Calculated properties

## Sc3InCN [No. 164]
r2SCAN results
calculated energy band gap: 0.00 eV

## intermetallic LaCu5Al7 [No. 44]
r2SCAN results
bulk modulus: 112 GPa

## KUSi2O7 [No. 127]
r2SCAN+U results
energy above the ground-state hull: 0.0 meV/atom
density ρ: 4.22 g cm⁻³

## Ti3Y on amorphous Al2O3
r2SCAN results
remark: a learned potential made the glass; this method failed a lab check: effective work function on HfO₂
EWF: 3.52 eV

## zirconium silicide Zr8Si [No. 139], (110) slab, outermost layer Zr2Si, subsurface Zr
r2SCAN results
vacuum work function: 3.38 eV

## NaErS2 [R-3m], Na vacancy, in the growth that favours it most
r2SCAN with HSE06 band edges results
remark: further charges may be stable
formation energy (charge +1, Fermi level at VBM): 1.42 eV
formation energy (charge 0, Fermi level at VBM): 1.49 eV
formation energy (charge -1, Fermi level at VBM): 1.80 eV

## TiRhIn [P4/mmm]
r2SCAN results
remark: metallic, and in good metals electrons carry most of the heat
bulk modulus divided by modulus of rigidity: 2.08
longitudinal sound velocity: 5.14 km s⁻¹
transverse acoustic velocity: 2.78 km s⁻¹
average elastic wave velocity vm: 3.10 km s⁻¹
Debye characteristic temperature: 360 K
amorphous limit of the lattice thermal conductivity: 0.90 W/(m K)

## Ga3Sc5N7P [No. 156]
SevenNet-0 (machine-learned potential) results
softest optical mode frequency at q = 0 (negative if unstable): 40.73 cm^-1